DFT results

Within r²SCAN, Ga2Al2PAs3 in Pmm2 is found to have a cell volume (8 atoms) of 177.4 Å³.
Mg6PN3 in Ia-3 was studied in r²SCAN, where its cell volume (80 atoms) equals 1149 Å³.
Sc3Pt2In in P4/mmm was studied in HSE, where its cell volume (Z = 1) equals 116.6 Å³.
orthorhombic NiAl3Si2O10 in Pnn2 was studied in r²SCAN, where its cell volume equals 345.9 Å³ and its number of formula units Z equals 2.
Within HISS, trigonal LaSc2NSe2 in P-3m1 is found to have a cell volume of 113.2 Å³ and a number of atoms in the cell of 6.
Within PET-OMat-S (machine-learned potential), tetragonal AgRh4Ti5 in P4/mmm is found to have a cell volume (Z = 1) of 155.0 Å³ and a volume per atom of 15.50 Å³.
Within LDA+U, A-type gadolinium sesquioxide is found to have a cell volume of 68.10 Å³ and a number of formula units Z of 1.
monoclinic InGa2AlN2P2 in Pm was studied in HSE, where its cell volume equals 130.9 Å³ and its number of atoms in the cell equals 8.
Within r²SCAN, tetragonal ordered HfGa0.5Al0.5 in I41md is found to have a cell volume (16 atoms) of 301.0 Å³.
orthorhombic K3Sm(BO3)2 in Pnma was studied in r²SCAN, where its cell volume (48 atoms) equals 713.8 Å³.
Within r²SCAN, tetragonal Ag8Cd15Al8WO32 in I-4 is found to have a cell volume (Z = 2) of 1829 Å³.
Within GGA-PBE, trigonal MnZnSe2 in P-3m1 is found to have a cell volume (4 atoms) of 79.43 Å³ and a volume per atom of 19.86 Å³.
trigonal MgPbSSe in P3m1 was studied in GGA-PBEsol, where its cell volume equals 120.1 Å³ and its number of formula units Z equals 1.
Within r²SCAN, triclinic TlGa3Te4S4 in P1 is found to have a cell volume (Z = 1) of 333.8 Å³.
monoclinic HfTiTa2N4 in P2/m was studied in SevenNet-l3i5 (machine-learned potential), where its cell volume equals 86.06 Å³, its number of formula units Z equals 1 and its volume per atom equals 10.76 Å³.
orthorhombic titanium monoaluminide in Pnma was studied in EAM (force field) (remark: doubtful: it relaxed to a cell whose proportions differ from the given one's by over 8%), where its cell volume equals 136.6 Å³ and its number of atoms in the cell equals 8.